First-principles data

| crystal | space group | case | observed | theory | remark | result |
|---|---|---|---|---|---|---|
| GeMg<sub>2</sub>O<sub>6</sub>Si | R3 | - | - | rSCAN | doubtful: it includes the strain energy of another functional's geometry | formation energy -2.7 eV per atom |
| CCaN<sub>4</sub>Ti<sub>4</sub> | R-3m | - | - | linear response in PBEsol | - | electron-phonon coupling λ 0.51 |
| B2 AuMg | Pm-3m | - | - | DFT-r2SCAN | - | elastic constant C44 56.33 GPa; Drude plasma energy (mean over directions) 9.001 eV; resistivity times mean free path, ρλ (mean over directions) 8.793 10⁻¹⁶ Ω m²; Poisson's ratio (Hill average) 0.342; longitudinal speed of sound in a polycrystal 3.594 km/s; transverse speed of sound in a polycrystal 1.761 km/s |
| CaAl2SbSe4 | P-3m1 | - | - | r2SCAN+rVV10 | - | density 4.09 g/cm³; energy above competing phases 98 meV/atom; cohesive energy 4.04 eV/atom |
| LiCo3B2 | P6/mmm | - | - | DFT-PBE | - | density 5.66 g/cm³; energy above competing phases 86 meV/atom; cohesive energy 5.04 eV/atom; states at Fermi level 0.66 per eV per atom |
| zinc-blende GaSb | F-43m | at 2 GPa | GaSb (cubic, F-43m) at ambient pressure: density = 5.61 g/cm³; GaSb (zincblende, F-43m) at ambient pressure: a = 6.12 Å (293 K) | DFT-PBEsol | - | lattice constant a 6.037 Å; density 5.780 g/cm³; mean distance to the nearest neighbour 2.614 Å; shortest distance from Ga to its first shell of neighbours 2.614 Å; longest distance from Ga to its first shell of neighbours 2.614 Å; change in volume -3.408 % |
| CoCrF<sub>5</sub> | C2/c | - | - | r2SCAN+U | - | density 4.07 g/cm³; energy above competing phases 55 meV/atom |
| AuCsCu<sub>2</sub>F<sub>8</sub> | C2/m | - | - | DFT-r2SCAN | - | formation energy -1.8 eV per atom |
| C<sub>4</sub>CaCdN<sub>4</sub>Se<sub>4</sub> | C2 | - | - | DFT-r2SCAN | - | formation energy -0.1 eV per atom |
| Fe<sub>2</sub>KSe<sub>2</sub> | C2/m | - | - | r2SCAN+rVV10 | - | formation energy -0.7 eV per atom |
| Cu<sub>2</sub>K<sub>2</sub>S<sub>4</sub>Th | C2/m | element: K | - | PET-MAD, harmonic, on a structure that the potential relaxed and DFT didn't | - | root-mean-square displacement of K along one axis at 298 K by a learned potential 0.141 Å |
| InRh<sub>2</sub>Sc | Fm-3m | - | - | DFT-r2SCAN | - | density 9.30 g/cm³; cohesive energy 5.25 eV/atom; states at Fermi level 0.16 per eV per atom |
| chalcopyrite As<sub>2</sub>MgSi | - | - | - | an optimally tuned hybrid (PBE-based, with a spin-orbit correction) | - | calculated excess of the least direct gap over the band gap, by the optimally tuned hybrid 0.00 eV |
| O<sub>4</sub>Pa<sub>2</sub>S | R-3m | - | - | r2SCAN+rVV10 | - | exfoliation energy 18.0 meV/Å² |
| As<sub>3</sub>Ca<sub>2</sub>Mn<sub>2</sub>Sb | Pmn2<sub>1</sub> | - | - | r2SCAN+rVV10 | - | largest atomic moment 3.85 μB; magnetisation 0.00 T; size of the spin polarisation at Fermi level 0.0 %; lead of parallel spins over the best other order -454 meV per magnetic atom |
| Ge grown at 550 °C and doped with Ga to 10^20.35 cm⁻³ | - | - | - | VASP (PBEsol with hybrid band edges) | - | log10 of the holes per cm³ 20.35 |
| ScHfNb2C4 | R3m | - | - | DFT-r2SCAN | - | density 8.01 g/cm³; cohesive energy 7.49 eV/atom; states at Fermi level 0.27 per eV per atom |
| BiLiO<sub>2</sub> | P2<sub>1</sub>/m | - | - | r2SCAN+rVV10 | - | electron effective mass 0.37 electron masses |
| CoTcO3 | R3 | - | - | DFT-r2SCAN | - | formation energy -1.4 eV per atom |
| BrFGe | Pnma | - | - | r2SCAN+rVV10 | - | density 4.23 g/cm³; energy above competing phases 47 meV/atom; cohesive energy 3.49 eV/atom |
| FeOsTe<sub>4</sub> | P2/m | - | - | DFT-r2SCAN | - | magnetic moment 0.0 μB per atom |
| Ba<sub>3</sub>LiRh | P6<sub>3</sub>/mmc | - | - | r2SCAN+rVV10 | - | formation energy -0.1 eV per atom |
| PtSeI | P42/mmc | - | - | r2SCAN+rVV10, for the best-conducting or the mean polarisation | - | energy of the lowest plasmon for the best-conducting or the mean polarisation 18.12 eV |
| rock-salt BaS | - | biaxial ε<sub>∥</sub> = +0.8%, (001) plane | unstrained BaS (Fm-3m): density = 4.25 g/cm³ (given as specific gravity) | DFT-PBEsol | - | density 4.337 g/cm³; mean distance to the nearest neighbour 3.167 Å; shortest distance from Ba to its first shell of neighbours 3.167 Å; longest distance from Ba to its first shell of neighbours 3.200 Å; strain normal to the (001) plane -0.252 % |